Simulation summary

With GGA-PBEsol, we obtain for indium arsenide (InAs) a cell volume V of 225.6 Å³ and a number of formula units Z of 4.
Calculations on monoclinic BaPdO₃ (space group #12) with r²SCAN yield a unit-cell volume of 298.8 Å³ and a number of formula units Z of 4.
With PET-OMat-S (machine-learned potential), we obtain for orthorhombic ordered In₀.₇₅Al₀.₂₅P (space group #25) a volume of the conventional unit cell of 198.8 Å³ and a number of atoms in the cell of 8.
Calculations on monoclinic Fe₃Ni₂ (space group #12) with EAM (force field) yield a cell volume (Z = 2) of 116.0 Å³.